Simulation summary

Sr2ZnSbP [P21/m], mobile electrons / r2SCAN+SOC (remark: The undoped crystal's own electrons and holes change the coefficient by 10 μV/K or more up to 10¹⁸ per cm³ at 600 K and up to 10¹⁹ at 900 K, and the second set's often at heavier doping and lower temperature too. Those values, of which some even have their sign reversed, hang on the gap, and on giving electrons and holes the same relaxation time. r2SCAN usually makes a gap too narrow. HSE06 gives these bands a gap of 0.97 eV) / Seebeck coefficient at 300 K and a carrier concentration of 1e+18 cm⁻³ -564 uV/K / Seebeck coefficient at 300 K and a carrier concentration of 1e+19 cm⁻³ -367 uV/K / Seebeck coefficient at 300 K and a carrier concentration of 1e+20 cm⁻³ -180 uV/K / Seebeck coefficient at 300 K and a carrier concentration of 1e+21 cm⁻³ -48 uV/K
Li2PtO3 [C2/m], hole-type charge carriers / r2SCAN+SOC (remark: The holes are so heavy that they may hop rather than move in bands, which the calculation assumes) / Seebeck coefficient at 300 K and a carrier concentration of 1e+18 cm⁻³ 801 uV/K / Seebeck coefficient at 300 K and a carrier concentration of 1e+19 cm⁻³ 603 uV/K / Seebeck coefficient at 300 K and a carrier concentration of 1e+20 cm⁻³ 405 uV/K / Seebeck coefficient at 300 K and a carrier concentration of 1e+21 cm⁻³ 208 uV/K
TaBO4 [I41/amd], mobile electrons / r2SCAN+SOC / Seebeck coefficient at 300 K and a carrier concentration of 1e+18 cm⁻³ -796 uV/K / Seebeck coefficient at 300 K and a carrier concentration of 1e+19 cm⁻³ -598 uV/K / Seebeck coefficient at 300 K and a carrier concentration of 1e+20 cm⁻³ -400 uV/K / Seebeck coefficient at 300 K and a carrier concentration of 1e+21 cm⁻³ -203 uV/K
SiO2 [R-3], electrons / r2SCAN+SOC / Seebeck coefficient at 300 K and a carrier concentration of 1e+18 cm⁻³ -430 uV/K / Seebeck coefficient at 300 K and a carrier concentration of 1e+19 cm⁻³ -238 uV/K / Seebeck coefficient at 300 K and a carrier concentration of 1e+20 cm⁻³ -84 uV/K
ThSe3 [P21/m], hole-type charge carriers / r2SCAN+SOC (remark: The undoped crystal's own electrons and holes change the coefficient by 10 μV/K or more up to 10¹⁸ per cm³ at 900 K, and the second set's often at heavier doping and lower temperature too. Those values hang on the gap, and on giving electrons and holes the same relaxation time. r2SCAN usually makes a gap too narrow. HSE06 gives these bands a gap of 2.04 eV) / Seebeck coefficient at 300 K and a carrier concentration of 1e+18 cm⁻³ 659 uV/K / Seebeck coefficient at 300 K and a carrier concentration of 1e+19 cm⁻³ 461 uV/K / Seebeck coefficient at 300 K and a carrier concentration of 1e+20 cm⁻³ 265 uV/K / Seebeck coefficient at 300 K and a carrier concentration of 1e+21 cm⁻³ 93 uV/K
AlVO4 [C2221], electrons / HSE06+SOC / Seebeck coefficient at 300 K and a carrier concentration of 1e+18 cm⁻³ -737 uV/K / Seebeck coefficient at 300 K and a carrier concentration of 1e+19 cm⁻³ -539 uV/K / Seebeck coefficient at 300 K and a carrier concentration of 1e+20 cm⁻³ -342 uV/K / Seebeck coefficient at 300 K and a carrier concentration of 1e+21 cm⁻³ -158 uV/K
La3(TeO6)(BO3) [P63], mobile electrons / HSE06+SOC / Seebeck coefficient at 300 K and a carrier concentration of 1e+18 cm⁻³ -488 uV/K / Seebeck coefficient at 300 K and a carrier concentration of 1e+19 cm⁻³ -293 uV/K / Seebeck coefficient at 300 K and a carrier concentration of 1e+20 cm⁻³ -122 uV/K / Seebeck coefficient at 300 K and a carrier concentration of 1e+21 cm⁻³ -27 uV/K
SnW2O8 [P2/c], electrons / HSE06+SOC / Seebeck coefficient at 300 K and a carrier concentration of 1e+18 cm⁻³ -471 uV/K / Seebeck coefficient at 300 K and a carrier concentration of 1e+19 cm⁻³ -277 uV/K / Seebeck coefficient at 300 K and a carrier concentration of 1e+20 cm⁻³ -112 uV/K / Seebeck coefficient at 300 K and a carrier concentration of 1e+21 cm⁻³ -38 uV/K
Cu2MgSiS4 [Pmn21], electrons / HSE06+SOC / Seebeck coefficient at 300 K and a carrier concentration of 1e+18 cm⁻³ -328 uV/K / Seebeck coefficient at 300 K and a carrier concentration of 1e+19 cm⁻³ -150 uV/K / Seebeck coefficient at 300 K and a carrier concentration of 1e+20 cm⁻³ -88 uV/K / Seebeck coefficient at 300 K and a carrier concentration of 1e+21 cm⁻³ -52 uV/K
Na5CuO2S [P4/mmm], holes / r2SCAN+SOC (remark: The holes are so heavy that they may hop rather than move in bands, which the calculation assumes) / Seebeck coefficient at 300 K and a carrier concentration of 1e+18 cm⁻³ 724 uV/K / Seebeck coefficient at 300 K and a carrier concentration of 1e+19 cm⁻³ 526 uV/K / Seebeck coefficient at 300 K and a carrier concentration of 1e+20 cm⁻³ 332 uV/K / Seebeck coefficient at 300 K and a carrier concentration of 1e+21 cm⁻³ 165 uV/K
antipolar orthorhombic HfO2, mobile electrons / HSE06+SOC / Seebeck coefficient at 300 K and a carrier concentration of 1e+18 cm⁻³ -639 uV/K / Seebeck coefficient at 300 K and a carrier concentration of 1e+19 cm⁻³ -441 uV/K / Seebeck coefficient at 300 K and a carrier concentration of 1e+20 cm⁻³ -246 uV/K / Seebeck coefficient at 300 K and a carrier concentration of 1e+21 cm⁻³ -80 uV/K
rock-salt SrS [Fm-3m], holes / HSE06+SOC / Seebeck coefficient at 300 K and a carrier concentration of 1e+18 cm⁻³ 534 uV/K / Seebeck coefficient at 300 K and a carrier concentration of 1e+19 cm⁻³ 338 uV/K / Seebeck coefficient at 300 K and a carrier concentration of 1e+20 cm⁻³ 163 uV/K / Seebeck coefficient at 300 K and a carrier concentration of 1e+21 cm⁻³ 64 uV/K